First-principles data

HSE06 predicts that A15 Ta has a volume of the unit cell (8 atoms) of 148.3 Å³.

r2SCAN predicts that TlPt2S3 [P-3m1, no. 164] has a volume of the unit cell of 268.1 Å³, a number of atoms in the cell of 12 and a volume per atom of 22.34 Å³.

Stillinger-Weber (force field) gives Cd2HgZn3Te6 [P31m, no. 157] a volume of the unit cell of 371.7 Å³, a number of atoms in the cell of 12 and a volume per atom of 30.97 Å³.

WC predicts that KLiCdTe2 [I-4m2, no. 119] has a volume of the unit cell (Z = 2) of 301.9 Å³.

r2SCANh predicts that brannerite-type CdV2O6 [C2/m] has a volume of the unit cell (18 atoms) of 213.8 Å³.

r2SCAN+rVV10 predicts that CuSe [P-3m1, no. 164] has a volume of the unit cell of 155.3 Å³ and a number of formula units Z of 4.

r2SCAN predicts that La7Ni16 [I-42m, no. 121] has a volume of the unit cell of 759.5 Å³ and a number of formula units Z of 2.

r2SCAN gives TiGaO3 [R3c, no. 161] a volume of the unit cell (hexagonal axes) of 307.9 Å³ and a number of formula units Z of 6.

PBEsol predicts that Cu3Rh [P63/mmc, no. 194] has a volume of the unit cell (8 atoms) of 96.11 Å³ and a volume per atom of 12.01 Å³.

LAK predicts that RbKTiCl6 [I-4, no. 82] has a volume of the unit cell (18 atoms) of 474.3 Å³.

GFN1-xTB (tight binding) gives Pb5SSe2Te2 [R3m, no. 160] a volume of the unit cell (hexagonal axes) of 809.9 Å³, a number of formula units Z of 3 and a volume per atom of 27.00 Å³.

r2SCAN predicts that 3R-CuInO2 has a volume of the unit cell (hexagonal axes) of 164.3 Å³ and a number of atoms in the cell of 12.